Simulation summary

| Compound | Symmetry | System | Theory | Remark | FWHM at 300 K of the luminescence from electron capture by a centre of charge 0 [eV] |
|---|---|---|---|---|---|
| monoclinic YAl$_{7}$N$_{8}$ | Cm, monoclinic | Mg$_{Al}$, 2a site at (0.1, 0, 0.67) | r2SCAN with HSE06 band edges | further charges may be stable | 0.52 |